Calculated properties

## orthorhombic AuBaLaSe₃ in Cmcm
r2SCAN+rVV10 results
shear modulus G: 21.8 GPa
tensile modulus: 56.9 GPa
Poisson's coefficient ν: 0.30
mass per unit volume: 6.97 g/cm³
bulk modulus of elasticity: 48.1 GPa
universal anisotropy index A^U: 1.6

## monoclinic KHC₂O₄ in P2₁/c
r2SCAN+rVV10 results
shear modulus G: 11.8 GPa
tensile modulus: 30.8 GPa
Poisson's coefficient ν: 0.31
mass per unit volume: 2.21 g/cm³
bulk modulus of elasticity: 20.1 GPa
universal anisotropy index A^U: 7.0